Calculations on largely disordered Ti₃Cd on a-ZrO₂, interfacial oxygen 4.5 nm⁻² with r²SCAN (remark: a learned potential made the glass; this method failed its lab check) yield an effective work function of 3.552 eV.
With r²SCAN, we obtain for Cr₃Zr on a-ZrO₂ (remark: a learned potential made the glass; this method failed a lab check: effective work function on HfO₂) an effective work function of 3.748 eV.
Calculations on crystalline Ti₃Zn on a-Al₂O₃ with r²SCAN (remark: a learned potential made the glass; this method failed its lab check) yield an effective work function of 3.867 eV.
Calculations on crystalline Lu on a-ZrO₂, interfacial oxygen 2 nm⁻² with r²SCAN (remark: a learned potential made the glass; this method failed its lab check) yield an effective work function of 3.596 eV.
Calculations on La3Mo on amorphous ZrO2 with r²SCAN (remark: a learned potential made the glass; this method failed a lab check: effective work function on HfO₂) yield an effective work function of 3.515 eV.
With r²SCAN, we obtain for largely disordered AlLu on a-Al₂O₃, interfacial oxygen 4.5 nm⁻² (remark: a learned potential made the glass; this method failed its lab check) an effective work function of 3.067 eV.
Calculations on crystalline Os₃Au on a-ZrO₂, interfacial oxygen 4.5 nm⁻² with r²SCAN (remark: a learned potential made the glass; this method failed its lab check) yield an effective work function of 5.171 eV.
With r²SCAN, we obtain for Sc3Au on amorphous HfO2 (remark: a learned potential made the glass; this method failed a lab check: effective work function on HfO₂) an effective work function of 3.38 eV.